First-principles data

Q: What does HSE06 give for Y3Os2Au in P4/mmm?
A: The calculated bandgap energy is 0.0 eV.

Task: estimate the r2SCAN result for Zr<sub>10</sub>FeSb<sub>5</sub> in I422.
Answer: calculated bandgap energy 0.0 eV

Q: What does MN12-SX give for HZnOF in Pnma (+4.5% shear deformation between [100] and [010])?
A: The calculated bandgap energy is 4.6 eV.
In experiments on unstrained HZnOF (Pna21), the optical gap is 3.6 eV (298 K, direct transition assumed in Tauc analysis, UV-Vis Tauc plot).

Q: What does HSE06 give for MnHfF<sub>6</sub> in C2/m?
A: The calculated bandgap energy is 5.9 eV.

Q: What does PBEsol give for BaAg2SnSe2Te2 in Fmm2?
A: The calculated bandgap energy is 0.0 eV.

Q: What does HSE06 give for CaMgAl<sub>4</sub>C<sub>4</sub> in P-3m1?
A: The calculated bandgap energy is 1.7 eV.

Task: estimate the r²SCAN+U result for Tl<sub>5</sub>Pu<sub>3</sub>O<sub>12</sub> in P-62m.
Answer: calculated bandgap energy 0.0 eV

Q: What does HSE06 give for LaPd<sub>2</sub> in Fd-3m?
A: The calculated bandgap energy is 0.0 eV.

Task: estimate the r²SCAN+U result for MnSb2O6Se in C2/c.
Answer: calculated bandgap energy 2.4 eV

Task: estimate the r2SCAN result for NiCu<sub>3</sub>Al<sub>4</sub> in P4/mmm.
Answer: calculated bandgap energy 0.0 eV

Q: What does MS-PBEl give for Zn<sub>2</sub>AsN<sub>3</sub> in Cmc2<sub>1</sub>?
A: The calculated bandgap energy is 1.5 eV.

Q: What does r2SCAN give for Y<sub>2</sub>Pd<sub>2</sub>Al<sub>3</sub> in C2/m?
A: The calculated bandgap energy is 0.0 eV.

Task: estimate the HSE06 result for MgHg<sub>4</sub>S<sub>2</sub>Se<sub>3</sub> in R3m (lattice parameters set to MgCd<sub>4</sub>S<sub>2</sub>Se<sub>3</sub> values).
Answer: calculated bandgap energy 0.4 eV

Q: What does r2SCAN give for YMgAu<sub>4</sub>Ga<sub>2</sub> in R-3m?
A: The calculated bandgap energy is 0.0 eV.

Task: estimate the r2SCAN result for GeO<sub>2</sub> in I4/m.
Answer: calculated bandgap energy 3.8 eV
When GeO2 (rutile, P42/mnm) is measured, the band gap is 4.6 eV.

Task: estimate the HSE06 result for Bi4AuMo2ReO16 in P1.
Answer: calculated bandgap energy 1.7 eV